{"formula": "tetragonal LuFeSi", "sg": "P4/nmm, No. 129", "xc": "PET-OMat-S (machine-learned potential)", "conventional cell volume [Å³]": 100.6, "number of formula units Z": 2}
{"formula": "orthorhombic HfZrTa2Sn2", "sg": "Fmm2, No. 42", "xc": "optPBE-vdW", "unit cell volume (24 atoms) [Å³]": 512.8, "volume per atom [Å³]": 21.37}
{"formula": "SnAsBr", "sg": "P3m1", "xc": "r2SCAN+D3(BJ)", "unit-cell volume (3 atoms) [Å³]": 85.46}
{"formula": "tetragonal NaAgO", "sg": "P4/mmm, No. 123", "xc": "WC", "unit cell volume [Å³]": 46.24, "number of formula units Z": 1}